{"formula": "GaSbNP", "sg": "P3m1", "xc": "GGA-PBEsol", "lowest optical phonon at the zone centre (negative if imaginary) [cm⁻¹]": 34.88}
{"formula": "D022 Pt3Ta", "xc": "EAM (force field)", "lowest optical phonon at the zone centre (negative if imaginary) [cm⁻¹]": 81.48}
{"formula": "BaGa", "sg": "R-3m", "case": "-1.5% uniaxial strain along [11-20]", "xc": "PET-OMat-S (machine-learned potential)", "lowest optical phonon at the zone centre (negative if imaginary) [cm⁻¹]": 38.04}
{"formula": "Li2PSbSr2", "sg": "P-6m2", "xc": "PET-OMat-S (machine-learned potential)", "lowest optical phonon at the zone centre (negative if imaginary) [cm⁻¹]": 81.28}